Simulation summary

tetragonal UMn4Al8 [#139] / r2SCAN meta-GGA / net magnetic moment μ 0.6 μB/atom
YW2MoO8 [P2/c] / r2SCAN+U / net magnetic moment μ 0.0 μB/atom
Sc3Al [P63/mmc] / r2SCAN meta-GGA / net magnetic moment μ 0.4 μB/atom
monoclinic Sc2GaSi [#11] / r2SCAN meta-GGA / net magnetic moment μ 0.0 μB/atom
Li2CuNi7TiO11 [P1] / r2SCAN meta-GGA / net magnetic moment μ 0.0 μB/atom
orthorhombic Hf2VAu [#44] / r2SCAN meta-GGA (remark: the magnetic order is undecided) / net magnetic moment μ 0.1 μB/atom
VPd6Sb [P4/mmm] / r2SCAN meta-GGA / net magnetic moment μ 0.0 μB/atom
AuGa3O6 [P21/c] / r2SCAN meta-GGA / net magnetic moment μ 0.0 μB/atom